Crystal; Space group; Case; Theory; Remark; Heat of formation [eV/atom]; measured
Ru3CuAl8; Immm; -; PBEsol; -; -0.51; -
cadmium zinc oxide CdZnO₂; Pna2₁; -; r2SCAN; -; -1.41; -
Ti₃HfCN₃; P4mm; -; MACE-MPA-0 (machine-learned potential); -; -1.59; -
La3Rh9B2As; P-3m1; -; r2SCAN; -; -0.71; -
Ca3Ag2In9; Immm; -; r2SCAN; -; -0.39; -
nickel iron sulfide Ni₇Fe₂S₈; R3̄m; -; r2SCAN; -; -0.48; -
SrBaHfVO₆; F4̄3m; ferromagnetically ordered; PBEsol; -; -3.15; -
praseodymium aluminum oxide PrAlO₃; Pbcm; -; r2SCAN; -; -3.36; -
lithium gold fluoride LiAuF₄; I4/mcm; -; LDA; -; -1.92; -
KPF₆; Fm3̄m; -; optB88-vdW; -; -2.75; KPF6 (phase not stated): formation enthalpy -3.0453 eV/atom
strontium zirconium tungsten oxide SrZrWO₆; P312; -; LDA; doubtful: it includes the strain energy of another functional's geometry; -3.18; -
NiCl2·4H2O; P21/c; -; r²SCAN+U+rVV10; -; -1.10; formation enthalpy -362.5 kcal/mol for NiCl2(H2O)4 (298.15 K)
strontium calcium oxide SrCaO₄; C2; -; MACE-MPA-0 (machine-learned potential); -; -2.10; -
tantalum molybdenum silicide TaMo₂Si₄; Amm2; -; rMS-RPBEl; doubtful: it includes the strain energy of another functional's geometry; -0.39; -
PmOCl; P4/nmm; -; r2SCAN; -; -3.41; -
calcium gold vanadium oxide Ca₃AuV₁₂O₃₂; P1; -; HSE06; -; -2.46; -